DFT results

Formula  Symmetry  experimental value  Functional  Formation energy [eV/atom]
tetragonal CrAsO4  I41md  CrAsO4 (phase not stated): formation enthalpy = -1062.1 kJ/mol (298.15 K)  HSE06 hybrid DFT  -1.68
Er5Sc11O24  P-1  -  DFT (PBEsol)  -3.65
trigonal Ta6CN2  P312  -  DFT (PBEsol)  -0.94
orthorhombic Ba2Cu2NiS4  Fddd  -  r²SCAN+rVV10  -1.01